First-principles data

Bi2TeO6 (Cmce) by r2SCAN meta-GGA → mean ε_∞ 5.42